formula  symmetry  case  method  result
Ga<sub>4</sub>GeSb<sub>2</sub>Te  No. 42  I-42m-type ordering  DFT-PBEsol  average volume per atom 27.5 Å^3/atom
Ti3TaN2  Cmcm  -  DFT-r2SCAN  real part of the dielectric function at 633 nm 3.1; imaginary part of the relative permittivity at 633 nm 22